When CaInSiH (space group P3m1, no. 156) is calculated with hybrid DFT (HSE06), the cell volume V is 79.80 Å³ and the number of formula units Z is 1.

When Cs2Ge2Cl5Br (space group Cmmm, no. 65) is calculated with PET-OMAD-S (machine-learned potential), the cell volume V is 581.0 Å³, the number of formula units Z is 2 and the volume per atom is 29.05 Å³.

When V3CdN (space group Pm-3m, no. 221) is calculated with SevenNet-0 (machine-learned potential), the cell volume V is 63.41 Å³, the number of formula units Z is 1 and the volume per atom is 12.68 Å³.

When TaZrAl4 (space group F-43m, no. 216) is calculated with DFT-LDA, the cell volume V (24 atoms) is 384.5 Å³.

When SrVO3F (space group P-62c, no. 190) is calculated with r²SCAN+rVV10, the cell volume V (36 atoms) is 506.2 Å³.

When RhAu2Zn5 (space group Fmmm) is calculated with PET-OMAD-S (machine-learned potential), the cell volume V is 457.8 Å³ and the number of formula units Z is 4.

When Pb7C (space group Amm2) is calculated with PW91, the cell volume V (Z = 2) is 544.8 Å³.

When Ga2InPAs2 (space group P3m1, no. 156) is calculated with MACE-MPA-0 (machine-learned potential), the cell volume V (Z = 2) is 296.1 Å³.

When Ag2SiTe3 (space group Cmc21, no. 36) is calculated with DFT (r2SCAN), the cell volume V (Z = 4) is 730.4 Å³.

When WN (space group P-62m) is calculated with DFT (r2SCAN), the cell volume V (6 atoms) is 65.32 Å³.

We ran PET-OMat-S (machine-learned potential) on BaSrFe2O6 (space group Fm-3m, no. 225) and found that its cell volume V is 500.1 Å³ and its number of formula units Z is 4.

When γ-InSe is calculated with r²SCAN+D4, the cell volume V (hexagonal axes) is 357.7 Å³, the number of atoms in the cell is 12 and the volume per atom is 29.81 Å³.

When NpAu2Si2 (space group I4/mmm, no. 139) is calculated with DFT (PBEsol), the cell volume V is 178.8 Å³ and the number of formula units Z is 2.

We ran DFT (r2SCAN) on La2IrGa3 (space group Fmmm, no. 69) and found that its cell volume V (Z = 8) is 1116 Å³.

We ran BLYP on cubic Laves phase NbCr2 and found that its cell volume V is 345.8 Å³ and its number of formula units Z is 8.

When MgZn5Te6 (space group R3, no. 146) is calculated with MACE-MPA-0 (machine-learned potential), the cell volume V (hexagonal axes, Z = 3) is 1105 Å³ and the volume per atom is 30.71 Å³.